| Compound | Symmetry | Theory | Result |
|---|---|---|---|
| MoSi | Cmcm, #63 | r2SCAN | mean net atomic charge of Mo from Bader analysis 0.27 e; mean net atomic charge of Si from Bader analysis -0.27 e |
| Cu3Au2Ge | Cmmm | r2SCAN | mean net atomic charge of Cu from Bader analysis 0.26 e; mean net atomic charge of Au from Bader analysis -0.42 e; mean net atomic charge of Ge from Bader analysis 0.04 e |
| β-zirconium nitride chloride | - | r2SCAN+rVV10 | mean net atomic charge of Zr from Bader analysis 2.38 e; mean net atomic charge of N from Bader analysis -1.68 e; mean net atomic charge of Cl from Bader analysis -0.70 e |
| Ti₈NiAg₃ | P4/mmm, #123 | r2SCAN | mean net atomic charge of Ni from Bader analysis -1.44 e; mean net atomic charge of Ag from Bader analysis -1.01 e |
| Pd4SbP | Cmc21 | r2SCAN | mean net atomic charge of Pd from Bader analysis -0.13 e; mean net atomic charge of Sb from Bader analysis 0.46 e; mean net atomic charge of P from Bader analysis 0.04 e |
| Ag₃MnCl₂F₆ | C2/m, #12 | r2SCAN+U | mean net atomic charge of Ag from Bader analysis 0.86 e; mean net atomic charge of Mn from Bader analysis 2.26 e; mean net atomic charge of Cl from Bader analysis -0.44 e; mean net atomic charge of F from Bader analysis -0.66 e |
| Mn2Pd3In | Cmmm | r2SCAN | mean net atomic charge of Mn from Bader analysis 0.79 e; mean net atomic charge of Pd from Bader analysis -0.71 e; mean net atomic charge of In from Bader analysis 0.54 e |
| CsTl2CdF5 | Immm | r2SCAN | mean net atomic charge of Cs from Bader analysis 0.91 e; mean net atomic charge of Tl from Bader analysis 0.85 e; mean net atomic charge of Cd from Bader analysis 1.47 e; mean net atomic charge of F from Bader analysis -0.82 e |
| Ag₂CuBr₂Cl | Cmc2₁, #36 | r2SCAN+rVV10 | mean net atomic charge of Ag from Bader analysis 0.49 e; mean net atomic charge of Cu from Bader analysis 0.60 e; mean net atomic charge of Br from Bader analysis -0.49 e; mean net atomic charge of Cl from Bader analysis -0.60 e |
| Y₂MgRh₄Ge₃ | P-4m2, #115 | r2SCAN | mean net atomic charge of Y from Bader analysis 1.80 e; mean net atomic charge of Mg from Bader analysis 1.55 e; mean net atomic charge of Rh from Bader analysis -1.16 e; mean net atomic charge of Ge from Bader analysis -0.17 e |
| Sr₃NbAs₃O | Pnma, #62 | r2SCAN+rVV10 | mean net atomic charge of Sr from Bader analysis 1.48 e; mean net atomic charge of Nb from Bader analysis 1.64 e; mean net atomic charge of As from Bader analysis -1.59 e; mean net atomic charge of O from Bader analysis -1.31 e |
| La₃Ag₄Si₄ | Immm, #71 | r2SCAN | mean net atomic charge of La from Bader analysis 1.52 e; mean net atomic charge of Ag from Bader analysis -0.38 e; mean net atomic charge of Si from Bader analysis -0.76 e |